Simulation summary

Compound  Symmetry  Method  Remark  net magnetisation per formula unit [Bohr magnetons]
Sn4Ag4EuSr  P4mm, no. 99  GGA-PBEsol  another spin order may be lower  6.92